1. Li5InS4 (space group P21/m): r2SCAN+rVV10 density 2.63 g/cm³, energy above competing phases 40 meV/atom, cohesive energy 3.62 eV/atom
2. Mn₁₃Si₂ (space group P-1): r²SCAN density 6.50 g/cm³
3. Ca2BiSbO6 (space group P21/c): r²SCAN density 6.17 g/cm³, energy above competing phases 29 meV/atom, cohesive energy 4.85 eV/atom
4. amorphous HfO₂–ZrO₂–SiO₂–TiO₂ (76 mol% HfO₂, 11 mol% ZrO₂, 7 mol% SiO₂, 6 mol% TiO₂): r2SCAN+rVV10 (remark: a learned potential made the glass) density 8.330 g/cm³, Young's modulus 149.959 GPa, mean coordination of the cations 6.302, mean bond length 2.084 Å, formation energy -3.645 eV/atom
5. ScGa₄AlN₆ (space group P3m1): r²SCAN density 5.141 g/cm³, mean distance to the nearest neighbour 1.946 Å, lattice constant a 3.203 Å, lattice constant c 15.81 Å, mean distance from the N site to its 4 nearest neighbours 1.967 Å
6. amorphous Ge₃₂Sb₃₂Se₃₆ (at.%): r2SCAN+rVV10 (remark: a learned potential made the glass) density 5.310 g/cm³, Young's modulus 31.858 GPa, mean coordination 3.030, mean bond length 2.611 Å, formation energy -0.037 eV/atom
7. Mg3O2Se (space group Cmcm): r2SCAN+rVV10 density 3.45 g/cm³, energy above competing phases 115 meV/atom, cohesive energy 4.70 eV/atom
8. Ta₂ReZn (space group Fm-3m): GGA-PBEsol density 16.02 g/cm³, states at Fermi level 1.27 per eV per atom
9. Mn₃VS₈ (space group P6₃mc): r²SCAN density 3.62 g/cm³
10. amorphous Ge₅Sb₂₇Se₆₈ (at.%): r2SCAN+rVV10 (remark: a learned potential made the glass) density 4.95 g/cm³
11. Cu₂MgInS₄ (space group I-42m): r²SCAN density 3.97 g/cm³
12. ScMgAsTe (space group Pnma): r2SCAN+rVV10 density 4.87 g/cm³, cohesive energy 4.12 eV/atom
13. amorphous Fe64Hf19B17: r²SCAN (remark: a learned potential made the glass) density 9.543 g/cm³, formation energy -0.042 eV/atom
14. V₃Mo₃C₅ (space group Cm): r²SCAN density 7.21 g/cm³, energy above competing phases 73 meV/atom, cohesive energy 6.60 eV/atom, states at Fermi level 0.46 per eV per atom
15. amorphous SiO₂–Y₂O₃–TiO₂ (75.3 mol% SiO₂, 17.6 mol% Y₂O₃, 7.1 mol% TiO₂): a learned potential density 3.176 g/cm³, number density 70.706 atoms/nm³, mean coordination of the cations 4.798
16. Ir6Pb5Ge (space group R32): r²SCAN density 15.48 g/cm³, mean distance to the nearest neighbour 2.609 Å, lattice constant a 7.013 Å, lattice constant c 17.09 Å, mean distance from Pb to its 6 nearest neighbours 2.786 Å, mean distance from Ge to its 6 nearest neighbours 2.531 Å